[DFT-r2SCAN] Ag0.5Cu0.5AlO2 (R-3m, #166), disordered solid solution: mixing enthalpy = 13.7 meV per atom, enthalpic interaction parameter = 0.219 eV per shared site, ρ = 5.75 g/cm³, relative volume deviation from Vegard's law = -0.1 %
[DFT-r2SCAN] Cr7Se8 (C2/m, #12): D(E) averaged from about 0.4 eV below to about 0.4 eV above E_F = 0.408 states/eV per atom, spin polarization near the Fermi level = 52.73 %, maximum atom-resolved spin moment = 3.622 μB